Calculated properties

## Si3ON3H (Pm)
r2SCAN results
cell volume V: 216.3 Å³
number of formula units Z: 2

## GeSiC2 (P-4m2)
r2SCAN results
cell volume V: 44.40 Å³
number of formula units Z: 1
volume per atom: 11.10 Å³